DFT results

compound	space group	system	method	result
BaRhIrB2	I-4m2, tetragonal	-	r2SCAN	shear modulus 60.3 GPa; Young's modulus E 151 GPa; Poisson's ratio ν 0.26; theoretical density 8.55 g cm⁻³; bulk modulus B 94.7 GPa; universal anisotropy index (5G_V/GR + KV/KR − 6) 2.4
body-centered tetragonal indium(110)/orthorhombic Y3Ge4(001)	-	-	r²SCAN+rVV10	W_sep 1.48 J m-2; d_min (film–substrate) 2.77 Å; work function of In minus that of Y3Ge4 1.13 eV
TbPd2Si2	I4/mmm, tetragonal	-	r2SCAN	shear modulus 60.1 GPa; Young's modulus E 158 GPa; Poisson's ratio ν 0.32; theoretical density 8.37 g cm⁻³; bulk modulus B 141 GPa; universal anisotropy index (5G_V/GR + KV/KR − 6) 0.29
ordered Na2.5Li0.5MnCO7P	Pm, monoclinic	-	r²SCAN+U	hole effective mass along [010] 36 m_e
La3NiAu3	Imm2	-	r2SCAN	density of states at the Fermi level 0.69 per eV per atom
LaPdPtSb2	P4/nmm, tetragonal	-	r2SCAN	unsigned quadrupole coupling constant (QCC) of Pd 25.7 MHz; highest pure quadrupole resonance frequency of palladium 7.70 MHz
ikunolite (Bi4S3)	-	neutral vacant Bi site (Va_Bi) (6-fold site), cell size N_atoms = 28	r²SCAN+D3(BJ)	average displacement of first-nearest-neighbor atoms away from the defect site 0.180 Å; largest displacement of a host atom 0.418 Å
SrCa2LiN	P4/mmm, tetragonal	-	PBEsol	volume per atom 25.9 Å³/atom